First-principles data

Crystal, Space group, Case, Theory, Remark, Result
monoclinic Al5Ti2(1 0 0) slab, C2/m, 17.0-Å-thick slab, r²SCAN-L, -, electronic DOS in a window of about ±0.2 eV centered on the Fermi energy 0.726 states/eV per atom
tetragonal InZnTiHf, P4mm, -1.2% biaxial strain parallel to (001), DFT-PBEsol, -, lowest ω_opt(Γ) (< 0 if imaginary) 91.94 1/cm
InGeTe3, P-31m, "Sb on Te's site, in the growth that favours it most", r²SCAN+rVV10 with HSE06 band edges, further charges may be stable, defect formation energy at mid-gap 0.97 eV
cubic VCsF3, -, -, r²SCAN+U, -, V/N 15.7 A^3/atom
triclinic C12H10Br3N2Sb, P-1, -, DFT-HSE06, -, calculated Eg^dir 2.55 eV; calculated SOC-corrected band gap 2.43 eV; calculated Eg^dir (with SOC) 2.52 eV
zinc-blende indium phosphide, -, "Ca(i) diffusion, q = +2", DFT-HSE06, -, migration energy for three-dimensional diffusion 1.38 eV
rhombohedral ScLi2CsI6, R-3, -, r²SCAN+rVV10, -, highest-frequency I NQR line 76.4 MHz
monoclinic aluminum phosphate, P21, mobile holes (h⁺), r²SCAN with spin–orbit coupling, -, thermopower S with 1e+18 carriers/cm³ at 900 K 823 uV/K; thermopower S with 1e+19 carriers/cm³ at 900 K 625 uV/K; thermopower S with 1e+20 carriers/cm³ at 900 K 427 uV/K; thermopower S with 1e+21 carriers/cm³ at 900 K 230 uV/K
La4AuZn, Pnma, -, DFT-r2SCAN, -, E_form -0.40 eV atom⁻¹
Al5As3S3, Pmm2, "Pr on Al's site, site 2g at 0 0.35 0.03, in the growth that favours it most", r²SCAN with HSE06 band edges, -, defect formation energy at the valence band maximum (q = +1) 1.40 eV; defect formation energy at the valence band maximum (q = 0) 1.47 eV; defect formation energy at the valence band maximum (q = -1) 4.02 eV; defect formation energy at the valence band maximum (q = -2) 6.35 eV
triclinic Zn6Pd3Mg2, P-1, -, DFT-r2SCAN, -, E_form -0.40 eV atom⁻¹
triclinic AlIn3Cu4Se8, P1, -, r²SCAN shifted to the HSE06 gap, -, calculated absorption onset energy minus bandgap 0.04 eV; photon energy at which the direct absorption coefficient reaches 10 μm⁻¹ 2.24 eV; optical absorption coefficient for vertical transitions at a wavelength of 589 nm 8.6 per μm; photovoltaic efficiency limit of a 0.5 μm film from direct optical transitions 31.2 %
monoclinic Al4N3P, Pm, -1.5% biaxial strain parallel to (001), HISS, -, lowest ω_opt(Γ) (< 0 if imaginary) 170.4 1/cm
Hg2SnCl6, C2/c, 119Sn Mössbauer spectrum, r²SCAN+rVV10, -, Sn Mössbauer isomer shift with respect to CaSnO3 or SnO2 3.93 mm/s; quadrupolar splitting for Sn 0.81 mm/s; principal EFG component Vzz at the Sn site -9.78 ×10²¹ V/m²; electric field gradient asymmetry η at the tin nucleus 0.14
tetragonal InZnAg2, P4/mmm, -, DFT-r2SCAN, -, 450 nm reflectance 81 %; 550 nm reflectance 81 %; 633 nm reflectance 79 %; 650 nm reflectance 79 %
tetragonal Au2BaS2, I41/amd, "gold–barium anti-site defect pair, charge: 0", r²SCAN+rVV10, -, close anti-site pair energy 2.37 eV